First-principles data

Within r2SCAN+rVV10, Cs2Hg3Sn2S8 in P-1 is found to have a mean Bader charge (Cs) of 0.84 e, a mean Bader charge (Hg) of 0.53 e, a mean Bader charge (Sn) of 1.58 e and a mean Bader charge (S) of -0.81 e.
Within r2SCAN meta-GGA, DyMn6Ge6 in P6/mmm is found to have a mean Bader charge (Dy) of 1.51 e, a mean Bader charge (Mn) of 0.26 e and a mean Bader charge (Ge) of -0.51 e.
CrMn2InN in P4/mmm was studied in r2SCAN meta-GGA, where its mean Bader charge (Cr) equals 0.77 e, its mean Bader charge (Mn) equals 0.71 e, its mean Bader charge (In) equals -0.50 e and its mean Bader charge (N) equals -1.69 e.
Within r2SCAN+U, AlW2MoO8 in P2/c is found to have a mean Bader charge (Al) of 2.60 e, a mean Bader charge (W) of 2.89 e, a mean Bader charge (Mo) of 2.05 e and a mean Bader charge (O) of -1.30 e.
Within r2SCAN meta-GGA, LaNiSn in P-62m is found to have a mean Bader charge (La) of 1.31 e, a mean Bader charge (Ni) of -0.81 e and a mean Bader charge (Sn) of -0.50 e.
Within r2SCAN meta-GGA, Zr3Mn4Ge4 in Immm is found to have a mean Bader charge (Zr) of 1.45 e, a mean Bader charge (Mn) of 0.23 e and a mean Bader charge (Ge) of -1.31 e.
CoNi2Pt3 in Cmmm was studied in r2SCAN meta-GGA, where its mean Bader charge (Co) equals 0.62 e, its mean Bader charge (Ni) equals 0.40 e and its mean Bader charge (Pt) equals -0.47 e.
Within r2SCAN meta-GGA, calcium selenite in P2_1/c is found to have a mean Bader charge (Ca) of 1.65 e, a mean Bader charge (Se) of 2.03 e and a mean Bader charge (O) of -1.23 e.
K7Fe4Te8 in Cc was studied in r2SCAN+rVV10, where its mean Bader charge (K) equals 0.80 e, its mean Bader charge (Fe) equals 0.58 e and its mean Bader charge (Te) equals -0.99 e.
LiLa2FeO6 in R-3 was studied in r2SCAN+U, where its mean Bader charge (Li) equals 0.90 e, its mean Bader charge (La) equals 2.17 e, its mean Bader charge (Fe) equals 1.98 e and its mean Bader charge (O) equals -1.20 e.
Within r2SCAN meta-GGA, Ti4Zn5 in I4/mmm is found to have a mean Bader charge (Ti) of 0.75 e and a mean Bader charge (Zn) of -0.60 e.
Within r2SCAN meta-GGA, ScHf2P2 in P4/mbm is found to have a mean Bader charge (Sc) of 1.33 e, a mean Bader charge (Hf) of 1.21 e and a mean Bader charge (P) of -1.88 e.